Calculated properties

| Compound | Symmetry | Method | Energy width ΔE of the hyperbolic window [eV] | Mean imaginary part of the interband dielectric function from 800 to 2500 nm |
|---|---|---|---|---|
| AuSn3Sb2 | Immm | r2SCAN+rVV10 | 0.00 | 77 |
| La4NiCu3 | Pm | r2SCAN meta-GGA | 0.00 | 45 |
| Ag3Ga2Al | Pmmn | r2SCAN meta-GGA | 0.00 | 58 |
| Zr4AuC2Bi | P-6m2 | r2SCAN meta-GGA | 0.00 | 42 |
| Ca3LaPd8 | R3m | r2SCAN meta-GGA | 0.00 | 34 |
| NiRhZn3 | Cmcm | r2SCAN meta-GGA | 0.00 | 37 |
| Ta4W5Mo4 | C2/m | r2SCAN meta-GGA | 0.00 | 39 |
| LaAg5 | P6/mmm | r2SCAN meta-GGA | 0.00 | 32 |